Computed values

compound & symmetry & case & functional & result \\
\hline
As1 La4 Se1 Te2 & P2/m, no. 10 & - & r2SCAN+rVV10 & interband ε2 (3 eV) 4.2; interband ε2 (5 eV) 8.6 \\
Co3 Ga1 & - & (100) surface slab, about 7 Å thick, with indium in place of the outermost gallium & DFT-PBEsol & density of states within about 0.2 eV of the Fermi level 1.298 states/eV per atom; spin polarisation near the Fermi level -66.51 %; largest spin moment on one atom 1.786 μB \\
TaNi2Si2 & I4/mmm & - & DFT-r2SCAN & density of states within about 0.2 eV of the Fermi level 0.440 states/eV per atom; shear modulus (Hill average) 88.53 GPa; Young's modulus (Hill average) 234.1 GPa; elastic constant C11 295.5 GPa; elastic constant C12 181.2 GPa; elastic constant C13 170.1 GPa \\
K2 O1 & Pnma, no. 62 & - & PBE0 & calculated band gap 4.41 eV \\
H1 Mn1 Ni1 O3 & Cmc2$_1$, no. 36 & - & r2SCAN+U & quadrupole coupling size (Mn) 20.7 MHz; highest NQR line (Mn) 6.11 MHz; field gradient Vzz (H) 2.54 ×10²¹ V/m²; field gradient's asymmetry (H) 0.02; quadrupole coupling size (H) 0.175 MHz; highest NQR line (H) 0.132 MHz \\
yttrium aluminium monoclinic (Y$_4$Al$_2$O$_9$) & - & - & r2SCAN+U, at the ground state's structure & estimated depth of Ce³⁺'s 5d level below the conduction band 0.34 eV \\
Fe1 O8 P2 Sb1 & P2$_1$/m, no. 11 & - & r2SCAN+U+rVV10 and HSE06 & strongest infrared line 1070 cm-1; strongest infrared line's intensity 2813 km/mol; total infrared intensity 12198 km/mol; highest polar longitudinal frequency 1218 cm-1 \\
K2 O10 Si4 Zn1 & P2$_1$2$_1$2$_1$, no. 19 & - & DFT-r2SCAN & energy above hull 0.0 meV/atom; cohesive energy 5.71 eV/atom; density 2.77 g/cm³ \\